DFT results

[r2SCANh] Ba3GeCl2 (space group C2/m): unit-cell volume (24 atoms) = 891.1 Å³
[PET-MAD-S 1.6 (machine-learned potential)] GeSi7 (space group Fmm2): cell volume = 654.8 Å³, number of atoms in the cell = 32
[HSE06 hybrid DFT] RbNaCoMnSe3 (space group P212121): volume of the conventional unit cell = 770.8 Å³, number of formula units Z = 4
[GGA-PBEsol] Ni4Cu3Zn (space group I4/mmm): volume of the conventional unit cell = 175.7 Å³, number of atoms in the cell = 16
[rVV10] HfSSe (space group C2/m): unit cell volume = 300.1 Å³, number of formula units Z = 4, volume per atom = 25.01 Å³
[GGA-PBE] ordered Mg0.2Cd0.2Zn0.6S (space group R3m): volume of the unit cell (hexagonal axes) = 657.5 Å³, number of atoms in the cell = 30
[GGA-PBEsol] antifluorite sodium selenide (space group Fm-3m): cell volume = 311.7 Å³, number of atoms in the cell = 12, volume per atom = 25.98 Å³
[r2SCAN meta-GGA] Sc3Zr2PbB8Bi (space group P3m1): unit cell volume = 203.1 Å³, number of formula units Z = 1
[MACE-MPA-0 (machine-learned potential)] Ba2ZrSnO6 (space group P4/mmm): volume of the unit cell = 150.5 Å³, number of formula units Z = 1, volume per atom = 15.05 Å³
[PET-MAD-S 1.6 (machine-learned potential)] B2 ZnY (space group Pm-3m): unit cell volume (Z = 1) = 45.43 Å³, volume per atom = 22.72 Å³
[PET-OMAD-S (machine-learned potential)] MgHg7Te8 (space group I-42m): cell volume V = 1103 Å³, number of formula units Z = 2
[PET-OMat-S (machine-learned potential)] ZnCd3S4 (space group P63mc): cell volume (16 atoms) = 392.9 Å³
[r2SCAN+rVV10] ordered Ga0.5Al0.5GeSi2Te (space group P3m1): cell volume = 245.7 Å³, number of atoms in the cell = 10
[HSE06 hybrid DFT] W3N (space group P6322): cell volume (8 atoms) = 104.6 Å³, volume per atom = 13.07 Å³
[r2SCAN+U] BaNi2Cl6 (space group P21/c): volume of the conventional unit cell (36 atoms) = 889.6 Å³
[HSE06 hybrid DFT] CaZn7O8 (space group P3m1): conventional cell volume (16 atoms) = 200.3 Å³
[vdW-DF3-opt2] BaCuSO (space group Pmmm): cell volume = 79.85 Å³, number of formula units Z = 1, volume per atom = 19.96 Å³
[GGA-PBEsol] epsilon-Ti2N (space group P42/mnm): unit-cell volume (Z = 2) = 72.18 Å³
[DFT-LDA] PbB2SnO6 (space group R-3): volume of the unit cell (hexagonal axes, 30 atoms) = 355.3 Å³, volume per atom = 11.84 Å³
[r2SCAN meta-GGA] TlMnFeSe3 (space group C2221): volume of the unit cell = 641.5 Å³, number of atoms in the cell = 24
[r2SCAN+rVV10] Cu3O4 (space group P21/c): unit cell volume = 138.7 Å³, number of formula units Z = 2, volume per atom = 9.910 Å³
[r2SCAN meta-GGA] Sr2Ti3O8 (space group C2/m): volume of the conventional unit cell = 346.1 Å³, number of atoms in the cell = 26
[DFT-LDA] SiO2 (space group C2): unit cell volume (24 atoms) = 407.9 Å³
[r2SCAN meta-GGA] InGeSbO6 (space group P312): cell volume V (9 atoms) = 102.0 Å³
[r2SCAN meta-GGA] LaYIrO5 (space group C2/m): volume of the unit cell (Z = 4) = 471.0 Å³
[HISS] ordered Al0.6In0.4P0.8Sb0.2 (space group P1): unit cell volume (10 atoms) = 236.6 Å³
[MACE-MPA-0 (machine-learned potential)] HfZrTi2Nb4Ge4 (space group Amm2): volume of the unit cell = 430.7 Å³, number of formula units Z = 2
[rMS-RPBEl] AgAlSSe (space group Cc): unit cell volume (Z = 4) = 373.3 Å³
[r2SCAN meta-GGA] Hf2NbN3 (space group Cmmm): cell volume (24 atoms) = 271.4 Å³
[GGA-PBEsol] Sc2WN4 (space group Fddd): volume of the unit cell = 710.3 Å³, number of formula units Z = 8, volume per atom = 12.68 Å³
[vdW-DF] B2AlAs3 (space group Imm2): volume of the conventional unit cell = 212.8 Å³, number of formula units Z = 2
[DFT-LDA] NaI (space group Fm-3m): volume of the conventional unit cell (Z = 4) = 244.1 Å³